* rhombohedral In4AlN5 [R3m]: PET-OMat-S (machine-learned potential) unit-cell volume (hexagonal axes) 449.0 Å³, number of formula units Z 3
* ScBi2RuO6 [R3]: SevenNet-0 (machine-learned potential) volume of the unit cell (hexagonal axes, Z = 3) 401.1 Å³, volume per atom 13.37 Å³
* trigonal Zr4S4Se3Te [P3m1]: rev-vdW-DF2 unit cell volume 291.0 Å³, number of atoms in the cell 12
* orthorhombic AlGa3N4 [Pmm2]: PBE+D3(BJ) cell volume 104.4 Å³, number of atoms in the cell 8, volume per atom 13.05 Å³
* t-tellurium: PBE+D3(BJ) cell volume (3 atoms) 96.30 Å³, volume per atom 32.10 Å³
* LiOsSi2O6 [Fm-3m]: r²SCAN cell volume V (Z = 4) 437.6 Å³, volume per atom 10.94 Å³
* rhombohedral Hf2CSi [R-3m]: PBE volume of the unit cell (hexagonal axes) 187.5 Å³, number of formula units Z 3
* rhombohedral KHf4Zr2N7 [R-3m]: r²SCAN cell volume (hexagonal axes, Z = 3) 532.6 Å³, volume per atom 12.68 Å³
* rhombohedral ScPO3 [R3m]: SOGGA11 cell volume V (hexagonal axes, Z = 3) 232.6 Å³
* orthorhombic SrYAgS3 [Cmcm]: r²SCAN unit cell volume 553.9 Å³, number of formula units Z 4
* rhombohedral Na2LiCrBr6 [R3]: r²SCAN+U+rVV10 unit-cell volume (hexagonal axes, 30 atoms) 810.9 Å³, volume per atom 27.03 Å³
* hexagonal BaY [P-6m2]: HSE06 unit cell volume 87.65 Å³, number of formula units Z 1